Simulation summary

r2SCAN shifted to the HSE06 gap+SOC gives orthorhombic TlIn$_{2}$NpO$_{8}$ (space group Cmmm, No. 65) a computed absorption onset energy minus bandgap of 0.24 eV, a photon energy hν at the 10 per micron onset of direct absorption of 3.88 eV, a direct contribution to the absorption coefficient at 589 nm of 0.00 per μm and a η$_{max}$ of an ideal 0.5 μm thick solar cell (direct transitions only) of 11.9 %.
r2SCAN shifted to the HSE06 gap predicts that monoclinic Li$_{2}$AgTcCl$_{8}$ (space group C2/m, No. 12) has a computed absorption onset energy minus bandgap of 0.02 eV, a photon energy hν at the 10 per micron onset of direct absorption of 1.37 eV and a η$_{max}$ of an ideal 0.5 μm thick solar cell (direct transitions only) of 33.1 %.